{"formula": "RhMn", "sg": "R-3m", "xc": "PET-OMat-S (machine-learned potential)", "remark": "not the ground state", "lowest zone-center optical phonon frequency (negative if imaginary) [cm^-1]": -82.96}
{"formula": "HfW7", "sg": "P4/mmm", "case": "(112) surface", "xc": "r2SCAN", "E_surf [J/m²]": 3.26}
{"formula": "BaRh6Sb4", "sg": "P-6m2", "xc": "r2SCAN", "volume-normalized absorption cross section of a small nanosphere in water (400–700 nm) [μm²/μm³]": 16, "volume-normalized absorption cross section of a small nanosphere in water (700–1350 nm) [μm²/μm³]": 5.0}
{"formula": "LuAgTe2", "sg": "P-421m", "case": "(100) surface, 3.4 Å film", "xc": "HSE06", "calculated Eg [eV]": 1.65}
{"formula": "Y5Al3C4", "sg": "P4/mbm", "xc": "r2SCAN", "remark": "metallic, and in good metals electrons carry most of the heat", "carrier thermal conductivity at 300 K according to the Wiedemann–Franz law [W m⁻¹ K⁻¹]": 7.7, "bulk-to-shear modulus ratio": 1.37, "longitudinal sound velocity [km/s]": 6.83, "speed of sound (transverse waves) [km/s]": 4.15, "mean sound velocity vm [km/s]": 4.58, "Debye temperature θD [K]": 526, "theoretical minimum κL [W m⁻¹ K⁻¹]": 1.3}
{"formula": "RbK(BF4)2", "sg": "R-3m", "xc": "r2SCAN", "E_above_hull [meV per atom]": 8, "E_coh [eV/atom]": 5.00, "ρ [g/cm3]": 2.86}
{"formula": "Co6N", "sg": "P-31m", "case": "ferromagnetic", "xc": "vdW-DF-C09", "magnetic moment [μ_B/atom]": 1.09}
{"formula": "monoclinic ZrO2", "sg": "P21/c", "case": "Ga–Ca complex (Ga_Zr–Ca_Zr)", "xc": "HSE06", "remark": "the host may rearrange around Ca_Zr–Ga_Zr(+1); a lower state of Ca_Zr–Ga_Zr(+1) may be missing; the host may rearrange around Ca_Zr(0); the host may rearrange around Ga_Zr(+1); a level of Ca_Zr–Ga_Zr may be missing", "binding energy (positive = bound) for (Ca_Zr-Ga_Zr)⁺¹ formed from Ca_Zr⁰ + Ga_Zr⁺¹ [eV]": 1.20}